When tetragonal molybdenum dioxide is calculated with PBEsol, the net moment is 1.86 μB/formula unit.

When tetragonal rubidium tetrafluoroaluminate (RbAlF4) [P4/mbm, No. 127] is calculated with r2SCAN0, the magnetic moment is 0.00 μB/formula unit.

When monoclinic K2HgCoO4 [C2, No. 5] is calculated with r2SCAN+U, the magnetic moment is 0.00 μB per formula unit.

We ran r2SCAN+U on trigonal AlCrAsO6 [P-31c, No. 163] and found that its magnetic moment per formula unit is 2.00 μB.

When cubic Cu2P [Fm-3m, No. 225] is calculated with r2SCAN+rVV10, the total spin moment per formula unit is 0.00 μB.

When monoclinic SnSb2O7 [P21/c, No. 14] is calculated with r2SCAN+rVV10, the total magnetic moment per formula unit is 0.00 μ_B.

When tetragonal CoNi2Ga [P4/mmm, No. 123] is calculated with rVV10, the net magnetic moment is 1.91 μB/formula unit.

We ran r2SCAN on LuZrF7 [P21] and found that its total magnetic moment per formula unit is 0.00 μ_B.

When orthorhombic UFe2CSi [Cmcm, No. 63] is calculated with PBEsol (remark: other calculations of this phase find no net moment), the total magnetic moment is 0.76 μB per formula unit.

When cubic vanadium dioxide (VO2) [Pa-3, No. 205] is calculated with SOGGA11, the total magnetic moment is 1.00 μB/formula unit.

We ran r2SCAN+rVV10 on cubic Nb6InAs [F4132, No. 210] and found that its net moment per formula unit is 0.00 μB.

We ran r2SCAN+U on tetragonal K2BeCrF6 [I4/mmm, No. 139] (remark: the magnetic order is undecided) and found that its total spin moment per formula unit is 4.0 μB.

When Rb2Sn(OH)6 [R-3] is calculated with r2SCAN+rVV10, the net moment per formula unit is 0.00 μB.

We ran r2SCAN on YLu3V4O16 [C222] and found that its magnetic moment per formula unit is 0.00 μB.

When tetragonal NdScSb [I4/mmm, No. 139] is calculated with HSE06 (remark: other calculations of this phase find no net moment), the magnetic moment per formula unit is 4.87 μB.

When trigonal mercury telluride (HgTe) [P3221, No. 154] is calculated with r2SCAN+D4, the magnetic moment is 0.00 μB per formula unit.

We ran r2SCAN on monoclinic Sc4TiN5 [C2/m, No. 12] and found that its total magnetic moment is 0.00 μB/formula unit.

When triclinic Cs2TlBiS3 [P-1, No. 2] is calculated with r2SCAN+rVV10, the total magnetic moment per formula unit is 0.00 μB.

When tetragonal B2CS [I-42d, No. 122] is calculated with r2SCAN+rVV10, the magnetic moment is 0.00 μB/formula unit.

When Rh2O3(II)-type alumina is calculated with r2SCAN, the total magnetic moment per formula unit is 0.00 μB.

When hexagonal SmAgPb [P63mc, No. 186] is calculated with TM (remark: other calculations of this phase find no net moment), the net magnetic moment is 5.72 μB per formula unit.

When CaNi2O4 [I41/a] is calculated with PBEsol (remark: other calculations of this phase find no net moment), the magnetic moment is 2.00 μB/formula unit.

We ran r2SCAN+rVV10 on orthorhombic LaTiBi3 [Pbcm, No. 57] and found that its magnetic moment is 0.00 μB per formula unit.

We ran r2SCAN on orthorhombic MnFe3B5 [Cmcm, No. 63] and found that its net moment is 0.00 μB/formula unit.

We ran r2SCANh on Ca7GeMo8O32 [P1] and found that its magnetic moment per formula unit is 0.00 μB.

We ran r2SCAN+rVV10 on triclinic Hg2TaOF5 [P1, No. 1] and found that its total spin moment is 0.00 μB per formula unit.

When NaTi2O4 [Pnma] is calculated with r2SCAN, the net moment per formula unit is 1.00 μB.

When cubic strontium nitride (Sr3N2) [Ia-3, No. 206] is calculated with r2SCAN+rVV10, the magnetic moment per formula unit is 0.00 μB.

We ran OFR2 on MnPt2Ni2 [C2/m] (remark: another spin order may be lower) and found that its total spin moment per formula unit is 5.36 μB.

We ran r2SCAN on tetragonal RuIn2 [P4/mmm, No. 123] and found that its total magnetic moment per formula unit is 0.00 μB.

We ran r2SCAN on triclinic RuOs2GaAlSi3 [P-1, No. 2] and found that its net moment per formula unit is 0.00 μB.

We ran r2SCAN on tetragonal NiPtCu [P4/nmm, No. 129] and found that its magnetic moment is 1.0 μB/formula unit.